Calculated properties

Sr3Pt2Ga3 (Cmcm) by r2SCAN meta-GGA -> computed SOC-corrected band gap 0.00 eV
CuGa₄Ir₅ (P4/mmm) by r2SCAN meta-GGA -> computed SOC-corrected band gap 0.00 eV
BaSn₂ (Fd3̄m) by r2SCAN meta-GGA -> computed SOC-corrected band gap 0.00 eV
La4B2CI5 (C2/m) by HSE06 hybrid DFT -> computed SOC-corrected band gap 0.00 eV
Mg11Hg4SnTe16 (P-4m2) by HSEsol -> computed SOC-corrected band gap 0.48 eV, ρ_calc 4.94 g/cm^3, ΔE vs. competing phases 43 meV per atom
Ni₉SnZr₂ (P4/mmm) by r2SCAN meta-GGA -> computed SOC-corrected band gap 0.00 eV
K3SrScTi3O10 (Pm) by HSE06 hybrid DFT -> computed SOC-corrected band gap 4.98 eV
NiSbV₆ (Pm3̄) by r2SCAN meta-GGA -> computed SOC-corrected band gap 0.00 eV
SrAg3Sb2 (C2/m) by HSE06 hybrid DFT -> computed SOC-corrected band gap 0.00 eV
In7GaAl8As16 (P-4) by HSE06 hybrid DFT -> computed SOC-corrected band gap 1.52 eV
W₀.₁₁₁Mo₀.₈₈₉Se₂ (P6₃/mmc), randomly substituted solid solution by HSE06 hybrid DFT -> computed SOC-corrected band gap 1.39 eV, computed Eg (direct) 1.83 eV, computed bowing constant of the band gap 0.01 eV
BHf₅N₄ (I4/m) by r2SCAN meta-GGA -> computed SOC-corrected band gap 0.00 eV
Ba₂MgPd₄Sn₃ (P4̄m2) by r2SCAN meta-GGA -> computed SOC-corrected band gap 0.00 eV
SrMg4Pt (Pmma) by r2SCAN meta-GGA -> computed SOC-corrected band gap 0.00 eV
Sc₀.₇₅Al₁.₂₅O₃ (R3̄c), randomly substituted solid solution by HSE06 hybrid DFT -> computed SOC-corrected band gap 6.32 eV
Ga₂Hf₃Ir₂NiZn (Amm2) by r2SCAN meta-GGA -> computed SOC-corrected band gap 0.00 eV